ZrFe4Zn [F-43m] was studied in DFT-r2SCAN, where its interband imaginary permittivity ε″ at 3 eV equals 16 and its interband imaginary permittivity ε″ at 5 eV equals 9.5.
Mg2CuZn3 [P63/mmc] was studied in DFT-r2SCAN, where its interband imaginary permittivity ε″ at 3 eV equals 9.7 and its interband imaginary permittivity ε″ at 5 eV equals 2.7.
LaNiPdZn [R3m] was studied in DFT-r2SCAN, where its interband imaginary permittivity ε″ at 3 eV equals 9.9 and its interband imaginary permittivity ε″ at 5 eV equals 4.9.
Within DFT-r2SCAN, Zr2Ru5InSi2 [P4/mbm] is found to have an interband imaginary permittivity ε″ at 0.5 eV of 25, an interband imaginary permittivity ε″ at 0.75 eV of 12, an interband imaginary permittivity ε″ at 1 eV of 10, an interband imaginary permittivity ε″ at 1.25 eV of 15, an interband imaginary permittivity ε″ at 1.5 eV of 22 and an interband imaginary permittivity ε″ at 2 eV of 23.
Pt4AlSi [P4/mmm] was studied in DFT-r2SCAN, where its interband imaginary permittivity ε″ at 3 eV equals 9.7 and its interband imaginary permittivity ε″ at 5 eV equals 6.5.
Mg2RhGa [P63/mmc] was studied in DFT-r2SCAN, where its interband imaginary permittivity ε″ at 3 eV equals 6.8 and its interband imaginary permittivity ε″ at 5 eV equals 5.6.
Within DFT-r2SCAN, Zr3Zn4Se [I4/mcm] is found to have an interband imaginary permittivity ε″ at 3 eV of 13 and an interband imaginary permittivity ε″ at 5 eV of 8.8.
Within DFT-r2SCAN, MgZr2Ir2 [P4/mbm] is found to have an interband imaginary permittivity ε″ at 3 eV of 15 and an interband imaginary permittivity ε″ at 5 eV of 13.
Sr2Ga3Sn [Fmmm] was studied in DFT-r2SCAN, where its interband imaginary permittivity ε″ at 0.5 eV equals 42, its interband imaginary permittivity ε″ at 0.75 eV equals 10, its interband imaginary permittivity ε″ at 1 eV equals 12, its interband imaginary permittivity ε″ at 1.25 eV equals 12, its interband imaginary permittivity ε″ at 1.5 eV equals 11 and its interband imaginary permittivity ε″ at 2 eV equals 25.
La2Ni2Ag3 [C2/m] was studied in DFT-r2SCAN, where its interband imaginary permittivity ε″ at 3 eV equals 12 and its interband imaginary permittivity ε″ at 5 eV equals 5.9.
PdCuAgAu [P4mm] was studied in DFT-r2SCAN, where its interband imaginary permittivity ε″ at 0.5 eV equals 21, its interband imaginary permittivity ε″ at 0.75 eV equals 39, its interband imaginary permittivity ε″ at 1 eV equals 29, its interband imaginary permittivity ε″ at 1.25 eV equals 23, its interband imaginary permittivity ε″ at 1.5 eV equals 18 and its interband imaginary permittivity ε″ at 2 eV equals 13.
Within DFT-r2SCAN, Hf4Zn3In [Pmmm] is found to have an interband imaginary permittivity ε″ at 3 eV of 13 and an interband imaginary permittivity ε″ at 5 eV of 8.2.
SrPd5P3 [Cmcm] was studied in DFT-r2SCAN, where its interband imaginary permittivity ε″ at 3 eV equals 8.4 and its interband imaginary permittivity ε″ at 5 eV equals 5.8.
Within DFT-r2SCAN, YScIrZn [F-43m] is found to have an interband imaginary permittivity ε″ at 0.5 eV of 45, an interband imaginary permittivity ε″ at 0.75 eV of 43, an interband imaginary permittivity ε″ at 1 eV of 30, an interband imaginary permittivity ε″ at 1.25 eV of 18, an interband imaginary permittivity ε″ at 1.5 eV of 8.9 and an interband imaginary permittivity ε″ at 2 eV of 8.2.
Within DFT-r2SCAN, Pt3AgAu2 [P-3m1] is found to have an interband imaginary permittivity ε″ at 3 eV of 10 and an interband imaginary permittivity ε″ at 5 eV of 5.2.
Within DFT-r2SCAN, LaCu13 [Fm-3c] is found to have an interband imaginary permittivity ε″ at 3 eV of 13 and an interband imaginary permittivity ε″ at 5 eV of 4.2.
Within DFT-r2SCAN, Y2NiIrAl4 [Amm2] is found to have an interband imaginary permittivity ε″ at 3 eV of 12 and an interband imaginary permittivity ε″ at 5 eV of 8.3.
Within DFT-r2SCAN, Cs4NaAu3 [Pmm2] is found to have an interband imaginary permittivity ε″ at 3 eV of 3.0 and an interband imaginary permittivity ε″ at 5 eV of 3.2.
Within DFT-r2SCAN, Hf3Pd3Al2 [P63/mcm] is found to have an interband imaginary permittivity ε″ at 0.5 eV of 61, an interband imaginary permittivity ε″ at 0.75 eV of 40, an interband imaginary permittivity ε″ at 1 eV of 32, an interband imaginary permittivity ε″ at 1.25 eV of 30, an interband imaginary permittivity ε″ at 1.5 eV of 23 and an interband imaginary permittivity ε″ at 2 eV of 23.
Within DFT-r2SCAN, CaLa2CoSn [P4/mmm] is found to have an interband imaginary permittivity ε″ at 3 eV of 15 and an interband imaginary permittivity ε″ at 5 eV of 7.2.
HfZrB4 [Pmmm] was studied in DFT-r2SCAN, where its interband imaginary permittivity ε″ at 3 eV equals 14 and its interband imaginary permittivity ε″ at 5 eV equals 8.0.
YRu2GeSi [I4mm] was studied in DFT-r2SCAN, where its interband imaginary permittivity ε″ at 0.5 eV equals 33, its interband imaginary permittivity ε″ at 0.75 eV equals 33, its interband imaginary permittivity ε″ at 1 eV equals 18, its interband imaginary permittivity ε″ at 1.25 eV equals 14, its interband imaginary permittivity ε″ at 1.5 eV equals 9.8 and its interband imaginary permittivity ε″ at 2 eV equals 16.
V5W7 [C2/m] was studied in DFT-r2SCAN, where its interband imaginary permittivity ε″ at 3 eV equals 21 and its interband imaginary permittivity ε″ at 5 eV equals 20.
BaIn3Bi [I4mm] was studied in r2SCAN+rVV10, where its interband imaginary permittivity ε″ at 0.5 eV equals 47, its interband imaginary permittivity ε″ at 0.75 eV equals 37, its interband imaginary permittivity ε″ at 1 eV equals 41, its interband imaginary permittivity ε″ at 1.25 eV equals 35, its interband imaginary permittivity ε″ at 1.5 eV equals 30 and its interband imaginary permittivity ε″ at 2 eV equals 25.